{"compound": "BaGaN", "space_group": "Pmma", "method": "r2SCAN+rVV10", "perceptual lightness L*": 59, "colour parameter a*": -5, "b* coordinate in CIELAB colour space": 5, "chroma C*": 8}
{"compound": "Ti4IrIn", "space_group": "C2/m", "method": "r2SCAN meta-GGA", "perceptual lightness L*": 79, "colour parameter a*": 0.00, "b* coordinate in CIELAB colour space": 4, "chroma C*": 4}
{"compound": "Zr6Ni2N", "space_group": "C2/m", "method": "r2SCAN meta-GGA", "perceptual lightness L*": 79, "colour parameter a*": 0.00, "b* coordinate in CIELAB colour space": 5, "chroma C*": 5}
{"compound": "Sc3RuSi3", "space_group": "Pnma", "method": "r2SCAN meta-GGA", "perceptual lightness L*": 74, "colour parameter a*": 2, "b* coordinate in CIELAB colour space": 3, "chroma C*": 4}
{"compound": "Ir2MoAl", "space_group": "P4/mmm, no. 123", "method": "r2SCAN meta-GGA", "perceptual lightness L*": 83, "colour parameter a*": -4, "b* coordinate in CIELAB colour space": 5, "chroma C*": 6}
{"compound": "Sc3Al", "space_group": "Immm, no. 71", "method": "r2SCAN meta-GGA", "perceptual lightness L*": 80, "colour parameter a*": -5, "b* coordinate in CIELAB colour space": 5, "chroma C*": 7}
{"compound": "Sr4Pd5P5", "space_group": "Cmcm, no. 63", "method": "r2SCAN meta-GGA", "perceptual lightness L*": 67, "colour parameter a*": 3, "b* coordinate in CIELAB colour space": 4, "chroma C*": 5}
{"compound": "Sc6IrIn5", "space_group": "Immm, no. 71", "method": "r2SCAN meta-GGA", "perceptual lightness L*": 75, "colour parameter a*": 1, "b* coordinate in CIELAB colour space": -1, "chroma C*": 1}
{"compound": "Mo2RuPd", "space_group": "I4/mmm, no. 139", "method": "r2SCAN meta-GGA", "perceptual lightness L*": 85, "colour parameter a*": 0.00, "b* coordinate in CIELAB colour space": 0.00, "chroma C*": 0.00}
{"compound": "Ba4PI3", "space_group": "Cmmm", "method": "r2SCAN+rVV10", "perceptual lightness L*": 38, "colour parameter a*": -14, "b* coordinate in CIELAB colour space": -9, "chroma C*": 17}
{"compound": "Ba3Pd4Ga4", "space_group": "I-43m, no. 217", "method": "r2SCAN meta-GGA", "perceptual lightness L*": 73, "colour parameter a*": 5, "b* coordinate in CIELAB colour space": -1, "chroma C*": 5}
{"compound": "Ti3Ga2Al", "space_group": "C2/c, no. 15", "method": "r2SCAN meta-GGA", "perceptual lightness L*": 78, "colour parameter a*": 0.00, "b* coordinate in CIELAB colour space": 1, "chroma C*": 1}
{"compound": "AgInSe2", "space_group": "R3m, no. 160", "method": "r2SCAN+rVV10", "perceptual lightness L*": 56, "colour parameter a*": 1, "b* coordinate in CIELAB colour space": -1, "chroma C*": 1}
{"compound": "NbNi2Ir", "space_group": "Pmmn, no. 59", "method": "r2SCAN meta-GGA", "perceptual lightness L*": 82, "colour parameter a*": 1, "b* coordinate in CIELAB colour space": -3, "chroma C*": 3}
{"compound": "LaNb2Ga4", "space_group": "I4/mmm", "method": "r2SCAN meta-GGA", "perceptual lightness L*": 76, "colour parameter a*": 2, "b* coordinate in CIELAB colour space": -3, "chroma C*": 4}
{"compound": "Zr3TaS8", "space_group": "R-3m", "method": "r2SCAN+rVV10", "perceptual lightness L*": 68, "colour parameter a*": -5, "b* coordinate in CIELAB colour space": -2, "chroma C*": 5}
{"compound": "Ti2Ru3Al", "space_group": "P4/mmm, no. 123", "method": "r2SCAN meta-GGA", "perceptual lightness L*": 79, "colour parameter a*": -1, "b* coordinate in CIELAB colour space": -3, "chroma C*": 3}
{"compound": "NiIn2SnTe", "space_group": "P4/mmm, no. 123", "method": "r2SCAN+rVV10", "perceptual lightness L*": 83, "colour parameter a*": -2, "b* coordinate in CIELAB colour space": 1, "chroma C*": 2}
{"compound": "α-Hf", "method": "r2SCAN meta-GGA", "perceptual lightness L*": 80, "colour parameter a*": -5, "b* coordinate in CIELAB colour space": 0.00, "chroma C*": 5}
{"compound": "Ba2PdSb2", "space_group": "C2/m, no. 12", "method": "r2SCAN+rVV10", "perceptual lightness L*": 68, "colour parameter a*": 0.00, "b* coordinate in CIELAB colour space": 1, "chroma C*": 1}
{"compound": "Ca2IrBiN", "space_group": "P4/mmm, no. 123", "method": "r2SCAN meta-GGA", "perceptual lightness L*": 75, "colour parameter a*": 1, "b* coordinate in CIELAB colour space": 5, "chroma C*": 5}
{"compound": "Mg2RhPd", "space_group": "P4/mmm, no. 123", "method": "r2SCAN meta-GGA", "perceptual lightness L*": 82, "colour parameter a*": -1, "b* coordinate in CIELAB colour space": 6, "chroma C*": 7}
{"compound": "BaIr4In6", "space_group": "I-42m", "method": "r2SCAN meta-GGA", "perceptual lightness L*": 71, "colour parameter a*": -2, "b* coordinate in CIELAB colour space": 4, "chroma C*": 4}
{"compound": "In4GaBi2", "space_group": "Cmmm", "method": "r2SCAN+rVV10", "perceptual lightness L*": 90, "colour parameter a*": 1, "b* coordinate in CIELAB colour space": 3, "chroma C*": 3}